First-principles data

MgCa2S3 (P-3m1) | PET-OMAD-S (machine-learned potential) | lowest Γ-point phonon frequency excluding acoustic modes (imaginary reported as negative) 126.6 cm⁻¹ | direction-averaged CLTE at 300 K 14.77 ppm/K | α⊥c(300 K) 17.01 ppm/K | c-axis coefficient of thermal expansion (CTE) at 300 K 10.29 ppm/K | mode-averaged Grüneisen parameter at T = 300 K 1.529 | CP(T = 300 K) 140.34 J/(mol K)
AlGa3BAs5 (Imm2) | PET-OMAD-S (machine-learned potential) | lowest Γ-point phonon frequency excluding acoustic modes (imaginary reported as negative) 58.35 cm⁻¹ | direction-averaged CLTE at 300 K 4.972 ppm/K | mode-averaged Grüneisen parameter at T = 300 K 0.623 | CP(T = 300 K) 223.5 J/(mol K) | standard entropy at 298.15 K 301.4 J/(mol K)
Al2GaPSb2 (P3m1) | PET-OMAD-S (machine-learned potential) | lowest Γ-point phonon frequency excluding acoustic modes (imaginary reported as negative) 41.47 cm⁻¹ | direction-averaged CLTE at 300 K 4.174 ppm/K | α⊥c(300 K) 4.124 ppm/K | c-axis coefficient of thermal expansion (CTE) at 300 K 4.274 ppm/K | mode-averaged Grüneisen parameter at T = 300 K 0.496 | CP(T = 300 K) 136.02 J/(mol K)
AlCo2Si2 (P-3m1) | PBEsol | lowest Γ-point phonon frequency excluding acoustic modes (imaginary reported as negative) 215.2 cm⁻¹ | direction-averaged CLTE at 300 K 9.109 ppm/K | α⊥c(300 K) 11.84 ppm/K | c-axis coefficient of thermal expansion (CTE) at 300 K 3.651 ppm/K | mode-averaged Grüneisen parameter at T = 300 K 1.770 | CP(T = 300 K) 108.80 J/(mol K)